Calculated properties

| compound | theory | remark | phonon entropy Sph (T = 300 K) [k_B per atom] | phonon zero-point energy [meV/atom] |
|---|---|---|---|---|
| amorphous Ti–Bi–O (24.3 at.% Ti, 10.9 at.% Bi and 64.9 at.% O) | r2SCAN+rVV10 | a learned potential made the glass | 2.48 | 67.4 |